First-principles data

Formula, Symmetry, Functional, Remark, Second-harmonic coefficient (d14) [pm/V]
Mg1 N4 W1 Zn2, I-42m, DFT-r2SCAN, signs depend on the cell's orientation, -15.6